r2SCAN+rVV10 predicts that Ni2NbAl in Fm-3m has an enthalpy of formation of -0.45 eV atom⁻¹. HSE06 predicts that BaCdO2 in P3_121 (remark: doubtful) has a reciprocal of the direction-averaged inverse hole effective mass of 4.004 m₀. mBEEF gives NaLiPdF6 in P312 an average volume per atom of 12.3 Å³ per atom. r2SCAN gives Zr3AuAl3Ge2 in P-62m a bulk modulus B_0 of 130 GPa. r2SCAN predicts that SrCd(SO4)2 in P-3 has a minimum sulfur–oxygen bond distance d_min of 1.48 angstrom, a minimum cadmium–oxygen bond distance d_min of 2.27 angstrom and a minimum strontium–oxygen bond distance d_min of 2.74 angstrom. r2SCAN predicts that Y2Al3Si2 in C2/m has an interband part of Im ε(ω) at a photon energy of 3 eV of 20 and an interband part of Im ε(ω) at a photon energy of 5 eV of 8.6. r2SCAN gives ZrTi2Pt9 in P4/mmm a magnitude of the Ti quadrupole coupling constant of 0.757 MHz and a highest Ti NQR frequency of 0.162 MHz. r2SCAN gives Ir2NbSi in Cmcm an enthalpy of formation of -0.75 eV atom⁻¹. HSE06 gives Li2PbF6 (lithium hexafluoroplumbate(IV)) in P-31m a computed E_gap of 5.39 eV. mTASK predicts that HfRuIrAl in F-43m has a computed E_g^dir of 0.345 eV. HSE06 gives Fr2MnFe(CN)6 in Fm-3m a computed E_gap of 4.92 eV. r2SCAN+rVV10 with HSE06 band edges gives an Al-for-Si substitution (Al(Si)) in SiSeS in Cmmm (in the growth environment that most promotes this defect) (remark: further charges may be stable) a ΔH_f (E_F = E_VBM + E_g/2) of 0.30 eV. r2SCAN gives CuAu4In4 in I-42m a DOS at E_F with SOC of 0.33 per eV per atom. r2SCAN + spin-orbit coupling predicts that n-type conduction in Ag2PtF6 in R-3 (remark: The electrons are so heavy that they may hop rather than move in bands, which the calculation assumes) has a Seebeck coefficient S at T = 300 K and doping concentration 1e+18 cm⁻³ of -770 uV/K, a Seebeck coefficient S at T = 300 K and doping concentration 1e+19 cm⁻³ of -571 uV/K, a Seebeck coefficient S at T = 300 K and doping concentration 1e+20 cm⁻³ of -374 uV/K and a Seebeck coefficient S at T = 300 K and doping concentration 1e+21 cm⁻³ of -180 uV/K. r2SCAN predicts that SrIrCu3 in Cmcm has an interband part of Im ε(ω) at a photon energy of 3 eV of 11 and an interband part of Im ε(ω) at a photon energy of 5 eV of 5.6. r2SCAN predicts that Mg2MoO4(SeO3) in P2_1 has a mean Mg on-site force constant of 155 N/m, a mean Mo on-site force constant of 989 N/m, a mean Se on-site force constant of 556 N/m and a mean O on-site force constant of 262 N/m.